Computed values

[PBEsol+DMFT] intermetallic Fe2CoMn3 [#10]: γ = 39.576 mJ/(mol K²)
[PBEsol] Al3Ga3P4As2 [P3m1]: softest optical mode frequency at q = 0 (negative if unstable) = 45.26 1/cm, mean clamped-ion dielectric constant = 10.07, mean coefficient of linear thermal expansion at T = 300 K = 3.130 ppm/°C, thermodynamic Grüneisen parameter γth at 300 K = 0.441, heat capacity at constant pressure (300 K) = 261.0 J/(mol K), entropy (298.15 K) = 328.2 J/(mol K)